Computed values

Compound & Symmetry & System & Functional & Frequency below which heat is carried (50%) [cm-1] & Frequency below which heat is carried (90%) [cm-1] \\
\hline
Sr2CaO3 & #70 & T/K = 300 & r²SCAN & 51 & 117 \\